Computed values

* tetragonal NaSr<sub>2</sub>NdTi<sub>4</sub>O<sub>12</sub> in P-42m: r²SCAN+rVV10 average volume per atom 11.6 Å³ per atom
* NbN(100) [Fm-3m] deposited on SnF<sub>4</sub>(001) [I4/mmm]: r²SCAN+rVV10 shortest distance across the interface 1.92 Å, interface dipole Δ -4.04 eV